Simulation summary

DFT (r2SCAN) predicts that ScAlO3 [R3c] has a mass density of 4.076 g cm⁻³, a mean distance to the closest neighbouring atom of 1.912 angstrom, an a-axis length of 5.076 angstrom, a lattice parameter c of 13.14 angstrom and a mean distance between the scandium site and the 6 closest atoms of 2.135 angstrom. In experiments on ScAlO3 (perovskite, Pnma), the density is 4.28 g/cm³.